Task: estimate the r2SCAN, from the optical spectrum result for TaW in Cmmm.
Answer: Drude plasma frequency 7.77 eV

Task: estimate the r2SCAN, from the optical spectrum result for Mg6Ti3O5N4 in P-3m1, trigonal.
Answer: Drude plasma frequency 2.21 eV